DFT results

rev-vdW-DF2 predicts that a nanosheet of As1 Se3 Sn1 (bilayer, 0° twist, Se atop Se) has a density of states N(E) averaged over approximately EF ± 0.2 eV of 0.543 states/eV per atom and an adhesion energy between the two layers of 0.233 J/m².